DFT results

At the r2SCAN level, Al3As2Sb in Imm2 shows a unit cell volume of 299.0 Å³, a number of atoms in the cell of 12 and a volume per atom of 24.92 Å³.
At the r2SCAN level, Ga2Cd2Ti7B8 in Pmn21 shows a unit cell volume of 464.0 Å³ and a number of atoms in the cell of 38.
At the PBEsol level, Be5Hg2S7 in I-4m2 shows a unit cell volume (Z = 2) of 472.1 Å³ and a volume per atom of 16.86 Å³.
According to HISS, LuLaCa2 in P4mm has a unit cell volume (Z = 1) of 160.5 Å³ and a volume per atom of 40.12 Å³.